DFT results

* CoCd2O3 (space group Cc): optB86b-vdW (remark: not the ground state) net magnetic moment μ 0.51 Bohr magnetons per atom
* hexagonal InZrSbO₆ (space group P6₃22): r2SCAN+rVV10 net magnetic moment μ 0.00 Bohr magnetons per atom
* cubic La₂₁Mn₈Sn₇C₁₂ (space group Fm3̄m): r²SCAN net magnetic moment μ 0.00 Bohr magnetons per atom
* monoclinic TlNpCl₅ (space group C2/c): r2SCAN+rVV10 net magnetic moment μ 0.00 Bohr magnetons per atom
* monoclinic Ag₁₃Zn₂ (space group C2/m): r²SCAN net magnetic moment μ 0.00 Bohr magnetons per atom
* orthorhombic TaVO₅ (space group Pnma): r2SCAN+D4 net magnetic moment μ 0.00 Bohr magnetons per atom
* cubic Rb₂LiFeF₆ (space group Fm3̄m): r2SCAN+U net magnetic moment μ 0.00 Bohr magnetons per atom
* K4CaPu3O8 (space group R-3m): r2SCAN+U net magnetic moment μ 0.88 Bohr magnetons per atom
* cubic ScPd (space group Pm3̄m): r²SCAN net magnetic moment μ 0.00 Bohr magnetons per atom
* Ba2CeCrO6 (space group I4/mmm): r2SCAN+U net magnetic moment μ 0.00 Bohr magnetons per atom
* Sr₂MnGe₂O₇ melilite: r2SCAN+U net magnetic moment μ 0.00 Bohr magnetons per atom
* orthorhombic TcI₂Cl₂ (space group Immm): r2SCAN+rVV10 net magnetic moment μ 0.00 Bohr magnetons per atom